DFT results

We ran r2SCAN on Sc10Bi3Te3 in P-62m, #189 and found that its cell volume is 376.6 Å³ and its number of atoms in the cell is 16.

We ran r2SCAN+rVV10 on BaMg5Sb4 in Pmmn, #59 and found that its conventional cell volume (Z = 2) is 596.2 Å³ and its volume per atom is 29.81 Å³.

We ran r2SCAN on Ba2ZrPbO6 in P4/mmm, #123 and found that its conventional cell volume is 152.8 Å³, its number of atoms in the cell is 10 and its volume per atom is 15.28 Å³.

When Y3Fe4Al2 in P-1, #2 is calculated with r2SCAN, the unit-cell volume (18 atoms) is 322.9 Å³.

When K2LiP in R3m, #160 is calculated with HSE06 (remark: doubtful: it relaxed to a cell whose proportions differ from the given one's by over 8%), the cell volume (hexagonal axes, Z = 3) is 361.5 Å³.

When gamma-TiAl in P4/mmm is calculated with HSE06, the volume of the unit cell is 31.91 Å³ and the number of atoms in the cell is 2.

When W2Al in I4/mmm, #139 is calculated with PBEsol, the unit cell volume (Z = 2) is 92.28 Å³ and the volume per atom is 15.38 Å³.

When Ba2Rh4Ge2AsP in Amm2, #38 is calculated with SOGGA, the unit cell volume is 403.6 Å³, the number of formula units Z is 2 and the volume per atom is 20.18 Å³.

When In4Pd2GaAl in P-6m2, #187 is calculated with PET-OMat-S (machine-learned potential), the unit cell volume is 169.4 Å³ and the number of atoms in the cell is 8.

We ran PBE on In2Ga3AlN6 in Pm, #6 and found that its unit cell volume (Z = 1) is 155.6 Å³.

When Hf2GeSiO8 in Cmm2, #35 is calculated with r2SCAN, the unit cell volume is 249.9 Å³ and the number of atoms in the cell is 24.

When NaLi2Rh3S6 in R-3, #148 is calculated with r2SCAN, the volume of the unit cell (hexagonal axes) is 595.5 Å³, the number of atoms in the cell is 36 and the volume per atom is 16.54 Å³.

When Cs3Fe2S4 in Pnma, #62 is calculated with r2SCAN+rVV10, the unit cell volume is 1065 Å³ and the number of formula units Z is 4.

When Al5P2As2Sb in C2 is calculated with r2SCAN, the cell volume is 460.3 Å³ and the number of formula units Z is 2.

We ran rev-vdW-DF2 on cubic perovskite RbSrCl3 and found that its volume of the conventional unit cell is 177.3 Å³ and its number of atoms in the cell is 5.

We ran SCAN on Cr3SnC6SbTe2 in P3m1, #156 and found that its conventional cell volume is 238.3 Å³ and its number of atoms in the cell is 13.

When ScPtPdZn in I-4m2, #119 is calculated with r2SCAN, the conventional cell volume (Z = 2) is 125.5 Å³.

We ran r2SCAN on Mg2CoIr5B2 in P4/mbm and found that its cell volume V is 255.6 Å³ and its number of atoms in the cell is 20.

When BaY2Se4 in Pnma is calculated with r2SCAN, the cell volume is 815.9 Å³ and the number of atoms in the cell is 28.

We ran PBE+D3(BJ) on alpha-SnO and found that its unit-cell volume (Z = 2) is 69.25 Å³.

When Hg3Zn2CdSe3Te3 in Cm, #8 is calculated with PBEsol, the cell volume is 702.2 Å³, the number of formula units Z is 2 and the volume per atom is 29.26 Å³.

When CaCl2 in Pa-3, #205 is calculated with r2SCAN, the volume of the conventional unit cell is 310.6 Å³ and the number of atoms in the cell is 12.

When MgCd2Ga in Cmcm is calculated with PET-OMat-S (machine-learned potential), the unit-cell volume is 341.5 Å³ and the number of formula units Z is 4.

We ran r2SCAN on ZnMnN in Cm, #8 and found that its volume of the unit cell is 70.92 Å³ and its number of atoms in the cell is 6.